| compound | symmetry | method | result |
|---|---|---|---|
| rhombohedral perovskite LaAlO3 | - | GGA-PBE | cell volume (hexagonal axes) 336.2 Å³; number of formula units Z 6 |
| CdPtCl4 | P-42c | r²SCAN | unit cell volume 318.2 Å³; number of atoms in the cell 12 |
| Mg4Hg3Pb | Im-3m | r²SCAN | conventional cell volume (16 atoms) 349.8 Å³ |
| LaZnSbO | P4/nmm | r²SCAN | volume of the conventional unit cell 171.5 Å³; number of formula units Z 2; volume per atom 21.44 Å³ |
| PtCuPO2 | Cmc21 | MACE-MPA-0 (machine-learned potential) | volume of the unit cell (Z = 4) 284.7 Å³ |
| B2 AgLi | - | GGA-PBEsol | cell volume 30.26 Å³; number of formula units Z 1 |
| La3LuO6 | R-3 | r²SCAN | cell volume (hexagonal axes, 60 atoms) 1031 Å³; volume per atom 17.19 Å³ |
| (S2Cl3)2(SO4) | C2 | PBE+D3 | cell volume (Z = 2) 682.2 Å³; volume per atom 22.74 Å³ |
| LaNdMn4GeSi3 | Amm2 | r²SCAN | volume of the conventional unit cell 368.6 Å³; number of atoms in the cell 20 |
| Te2MoO9 | Cmmm | PET-MAD-S 1.6 (machine-learned potential) | volume of the conventional unit cell (Z = 2) 351.6 Å³ |
| In2O | Pn-3m | r²SCAN | unit cell volume (Z = 2) 126.9 Å³ |
| CdGeO3 ilmenite | - | GGA-PBEsol | conventional cell volume (hexagonal axes, Z = 6) 341.8 Å³; volume per atom 11.39 Å³ |
| half-Heusler ScRhTe | - | GGA-PBEsol | unit cell volume (12 atoms) 243.0 Å³ |
| SnS2 | Fd-3m | WC | cell volume (48 atoms) 1109 Å³ |
| Ga2AlN3 | Imm2 | GGA-PBEsol | volume of the conventional unit cell 132.8 Å³; number of atoms in the cell 12; volume per atom 11.07 Å³ |
| spinel MnCr2S4 | Fd-3m | r²SCAN | unit cell volume 1032 Å³; number of atoms in the cell 56; volume per atom 18.43 Å³ |